DFT results

Zr3RhIr2 (Immm) by r²SCAN → ΔE_hull 0.0 meV atom⁻¹, cohesive energy per atom 7.10 eV per atom, density of states at the Fermi level 0.46 per eV per atom, band-structure Sommerfeld coefficient γ_band 6.48 mJ/(mol K²), calculated density 11.52 g/cm³, heat of formation with spin-orbit effects included -0.960 eV per atom
CrFe2Pt (I-4m2) by PBEsol+DMFT → γ 42.52 mJ/(mol K²)
orthorhombic As2 Ce3 Sb1 (Immm), element: Sb by a learned potential, harmonic, at constant volume, without any electrons' part, on a structure that the potential relaxed and DFT didn't → harmonic phonon heat capacity at 298 K calculated with a machine-learned potential 145.2 J/(mol K)
rhombohedral Ga4 Ni1 Ru2 Y1 (R3̄m) by PBEsol+DMFT → γ 11.104 mJ/(mol K²)